Simulation summary

B3PW91 run on AlNbO4 [F-43m] (remark: doubtful: it includes the strain energy of another functional's geometry) finished: energy relative to the C2/m structure = 19.33 meV/atom